a Co2InTh2(010) slab in Cmmm was studied in RPBE, where its adsorption energy of intact N2 (RPBE) equals -0.72 eV.